First-principles data

## neptunium nitride (NpN2) [Fm-3m]
DFT-HSE06 results
calculated spin-resolved band gap (one channel): 2.51 eV

## potassium scandium protactinium telluride (K4ScPa3Te8) [R-3m]
r2SCAN+rVV10 results
EFG V_zz (Sc): -0.56 ×10²¹ V/m²
Sc quadrupolar asymmetry parameter η_Q: 0.00
abs(C_Q) for Sc: 2.99 MHz
highest-frequency Sc NQR line: 0.642 MHz

## CaPdBi intermetallic [Pnma]
DFT-r2SCAN results
position of the reflectivity dip: 720 nm
reflectance at the dip: 31 %

## Ac2UAs2N2 [C2/m]
DFT-r2SCAN results
average Bader volume of Ac: 24.4 Å³
average Bader volume of U: 18.0 Å³
average Bader volume of As: 33.0 Å³
average Bader volume of N: 15.1 Å³

## beryllium zinc oxide (BeZn3O4) [I-42m], at 7.5 GPa
DFT-HSE06 results
lattice constant a: 4.328 angstrom
c lattice constant: 8.500 angstrom
crystal density: 5.615 g cm⁻³
mean nearest-neighbor separation: 1.756 angstrom
minimum first-shell coordination distance d_min of Be: 1.641 angstrom
maximum first-shell bond length around beryllium: 1.641 angstrom

## silver zinc aluminum telluride (AgZn2AlTe4) [I-42m], tellurium vacancy (V_Te)
DFT-HSE06 results
remark: further charges may be stable
E(2+/0) - E_VBM: 0.61 eV
E_CBM - E(2+/0): 1.47 eV
E(0/2-) - E_VBM: 1.63 eV
E_CBM - E(0/2-): 0.44 eV

## L10 NiPt [P4/mmm], neutral Pt vacancy, Pt-rich
DFT-r2SCAN results
unrelaxed formation energy E_f: 2.03 eV

## In32BP31 [P-43m], (311) facet
DFT-r2SCAN results
E_surf: 0.9 J m⁻²

## AgInSiS4 [I-4]
DFT-r2SCAN results
remark: signs depend on the cell's orientation
piezoelectric stress coefficient e14: -0.20 C/m2
piezoelectric stress coefficient e15: -0.11 C/m2
piezoelectric stress coefficient e31: 0.10 C/m2
piezoelectric stress coefficient e36: -0.29 C/m2

## ZrTi2Cu intermetallic [P4/mmm]
DFT-r2SCAN results
mean atoms-in-molecules (AIM) charge on Zr: 0.13 e
mean atoms-in-molecules (AIM) charge on Ti: 0.67 e
mean atoms-in-molecules (AIM) charge on Cu: -1.32 e

## Y2ZnGeO6 [P21/c]
DFT-r2SCAN results
net magnetization: 0.0 μB per atom

## CsMnP [P4/nmm]
DFT-HSE06 results
electronic part of the relative permittivity (ε_el): 6.98
index of refraction: 2.64
birefringence Δn: 0.403
optical reflectivity at photon energies below E_g: 0.203
electronic polarizability α_e: 12.5 Å³ per formula unit